[r2SCAN] monoclinic CaYAgSe3 in No. 11, at a temperature of 300 K: lattice component of thermal conductivity (κ_l) = 1.2 W m⁻¹ K⁻¹, lattice thermal conductivity κ_pure of isotopically pure material = 1.2 W m⁻¹ K⁻¹, lattice thermal conductivity at a grain size of 100 nm = 0.95 W m⁻¹ K⁻¹, thermal diffusivity α (lattice only) = 0.76 mm²/s, ρc_v = 1.60 MJ/(m³ K), specific-heat-weighted anharmonic phonon linewidth in percent of frequency = 4.4
[r2SCAN+rVV10 with HSE06 band edges] tetragonal Al2SbAs in No. 115, As_i center, at the allowed chemical potentials that minimize its formation energy: E_form at the VBM (q = +1) = 2.91 eV, E_form at the VBM (q = 0) = 3.18 eV, E_form at the VBM (q = -1) = 3.92 eV